Computed values

formula & space group & system & theory & remark & result \\
\hline
Sr4Bi2O9 & P21/c & interstitial O & r2SCAN with HSE06 band edges & further charges may be stable & N$_{unpaired}$ (q = +1) 1; N$_{unpaired}$ (q = 0) 0.00; N$_{unpaired}$ (q = -2) 0.00 \\
Ba$_3$Sb$_2$O & Pbam & carbon replacing oxygen & r2SCAN+rVV10 with HSE06 band edges & further charges may be stable & N$_{unpaired}$ (q = -1) 1 \\
Dy$_2$OS$_2$ & P2$_1$/c & sulfur monovacancy, Wyckoff 4e, x = 0.42, y = 0.22, z = 0.47 & r2SCAN with HSE06 band edges & further charges may be stable & N$_{unpaired}$ (q = +2) 0.00; N$_{unpaired}$ (q = +1) 1; N$_{unpaired}$ (q = 0) 0.00 \\
t-aluminium fluoride & - & interstitial aluminum & r2SCAN with HSE06 band edges & - & N$_{unpaired}$ (q = +3) 0.00; N$_{unpaired}$ (q = +2) 1; N$_{unpaired}$ (q = +1) 0.00; N$_{unpaired}$ (q = 0) 1; N$_{unpaired}$ (q = -1) 0.00 \\